First-principles data

We ran r2SCAN+rVV10 on Na2NpTe3 (C2/m) and found that its largest local spin moment inside an integration sphere is 3.28 μ_B.

When CeNiGa$_{2}$ (Cmmm) is calculated with r²SCAN, the largest local spin moment inside an integration sphere is 0.86 μ_B.

When CrFeIr$_{2}$ (Pmmm) is calculated with r²SCAN, the largest local spin moment inside an integration sphere is 3.11 μ_B.

When Sr$_{2}$YCu$_{2}$NiO$_{7}$ (Ima2) is calculated with r2SCAN+U, the largest local spin moment inside an integration sphere is 1.83 μ_B, the mean spin splitting ⟨ΔE$_{s}$⟩ of the filled bands (topmost 1 eV) is 0.020 eV, the average spin splitting within 1 eV above the conduction band minimum is 0.002 eV and the energy of the lowest competing magnetic order relative to the lowest altermagnetic order is 2.7 meV per magnetic atom.

We ran r2SCAN+U on Ba$_{3}$Cr$_{2}$NbO$_{9}$ (P-3m1) and found that its largest local spin moment inside an integration sphere is 2.10 μ_B.

When YMo$_{2}$Fe$_{2}$ (I4/mmm) is calculated with r²SCAN, the largest local spin moment inside an integration sphere is 1.20 μ_B.